rev-vdW-DF2 gives trigonal intermetallic MgLaPt2Al2 in P-3m1 a cell volume V (6 atoms) of 119.4 Å³.
r2SCAN meta-GGA gives monoclinic Ru2Y2Si2C in C2/m a cell volume of 234.9 Å³ and a number of atoms in the cell of 14.
PET-OMat-S (machine-learned potential) gives triclinic indium gallium selenide (InGaSe2) in P-1 a unit cell volume of 234.1 Å³, a number of formula units Z of 2 and a volume per atom of 29.27 Å³.
r2SCAN+rVV10 gives trigonal intermetallic Ag2Cu7 in P-31m a volume of the conventional unit cell of 114.1 Å³ and a number of formula units Z of 1.
r2SCAN+U gives triclinic calcium vanadium molybdenum oxide (Ca6VMo5O24) in P-1 a volume of the conventional unit cell of 928.1 Å³ and a number of atoms in the cell of 72.
r2SCAN meta-GGA predicts that LaZr3N5 in Cm has a unit-cell volume (18 atoms) of 258.3 Å³.
r2SCAN meta-GGA predicts that ZrO2 in P42/nmc (remark: doubtful: two programs disagree under PBEsol) has a volume of the unit cell of 67.80 Å³ and a number of atoms in the cell of 6.
r2SCAN+rVV10 predicts that chalcopyrite ZnSiAs2 has a cell volume V (16 atoms) of 339.7 Å³ and a volume per atom of 21.23 Å³.
DFT-LDA predicts that Zn2SSe in P3m1 has a volume of the conventional unit cell (4 atoms) of 80.33 Å³.
r2SCAN meta-GGA gives trigonal indium aluminum antimonide (InAl2Sb3) in P3m1 a unit cell volume (Z = 1) of 188.1 Å³.
HISS gives monoclinic intermetallic TaNbPt2Pd8 in C2/m a unit-cell volume of 363.3 Å³, a number of atoms in the cell of 24 and a volume per atom of 15.14 Å³.
DFT (PBEsol) gives rhombohedral ordered CdS0.5Se0.5 in R3m a volume of the unit cell (hexagonal axes) of 317.8 Å³ and a number of atoms in the cell of 12.
r2SCAN meta-GGA predicts that tetragonal intermetallic CoCu2Ni2 in I4mm has a volume of the conventional unit cell of 109.0 Å³ and a number of formula units Z of 2.
DFT (PBEsol) predicts that BaSiN2O8 in C2/m has a cell volume of 256.5 Å³ and a number of formula units Z of 2.
PET-OMat-S (machine-learned potential) predicts that orthorhombic niobium nickel silicide (NbNiSi3) in Cmmm has a volume of the unit cell of 288.4 Å³, a number of formula units Z of 4 and a volume per atom of 14.42 Å³.
DFT-LDA gives rhombohedral strontium rhodium hydride (SrRhH7) in R3m a volume of the unit cell (hexagonal axes) of 295.6 Å³ and a number of atoms in the cell of 27.
r2SCAN+rVV10 gives Rb3Pr2HoTe6 in C2/m a unit cell volume of 921.4 Å³, a number of formula units Z of 2 and a volume per atom of 38.39 Å³.
r2SCAN meta-GGA predicts that NiSi in Pmmn has a cell volume V (4 atoms) of 45.33 Å³ and a volume per atom of 11.33 Å³.
r2SCAN meta-GGA gives SrPbZnSb2 in Cmc21 a unit cell volume (Z = 4) of 616.6 Å³.
WC predicts that tetragonal intermetallic CaLa2Zn in P4/mmm has a cell volume V of 126.8 Å³ and a number of formula units Z of 1.
PET-OMat-S (machine-learned potential) predicts that Zr2FeHg in P4/mmm has a cell volume V of 76.53 Å³, a number of formula units Z of 1 and a volume per atom of 19.13 Å³.
HSE06 hybrid DFT predicts that tetragonal intermetallic MoPt3Al2 in P4/mmm has a volume of the unit cell (6 atoms) of 86.74 Å³.
MACE-MPA-0 (machine-learned potential) gives Hf11Ru in Immm a cell volume V of 515.5 Å³, a number of formula units Z of 2 and a volume per atom of 21.48 Å³.
r2SCAN meta-GGA predicts that low cristobalite (SiO2) has a volume of the unit cell of 172.4 Å³, a number of atoms in the cell of 12 and a volume per atom of 14.37 Å³.